Computed values

## As1 O1 Se2 Y1 (No. 129), electron carriers
r2SCAN + spin-orbit coupling results
remark: The undoped crystal's own electrons and holes change the coefficient by 10 μV/K or more up to 10¹⁹ per cm³ at 300 K, up to 10²⁰ at 600 K and up to 10²⁰ at 900 K, and the second set's often at heavier doping and lower temperature too. Those values hang on the gap, and on giving electrons and holes the same relaxation time. r2SCAN usually makes a gap too narrow
Seebeck coefficient at 600 K (doping 1e+18 per cm³): -15 μV/K
Seebeck coefficient at 600 K (doping 1e+19 per cm³): -86 μV/K
Seebeck coefficient at 600 K (doping 1e+20 per cm³): -264 μV/K
Seebeck coefficient at 600 K (doping 1e+21 per cm³): -126 μV/K

## Al1 Ir3 La2 Si4 (No. 115)
DFT-r2SCAN results
electrons per atom (filled shells, La 5d): 2.3
band centre from the Fermi level (filled shells, La 5d): -2.83 eV
electrons per atom (filled shells, La 4f): 0.2
band centre from the Fermi level (filled shells, La 4f): -1.97 eV
electrons per atom (filled shells, Ir 5d): 8.1
band centre from the Fermi level (filled shells, Ir 5d): -3.02 eV

## Rb2AcUS4 (P2/m)
r2SCAN+rVV10 results
hole mass (along b): 0.76 m_e
hole mass (along a): 24 m_e

## Ga2 Ni2 Sr1, (101)-cut slab, thickness ≈ 12 Å, indices referred to the ordered cell, Si substituted for the outermost Ga
DFT-PBEsol results
work function: 4.26 eV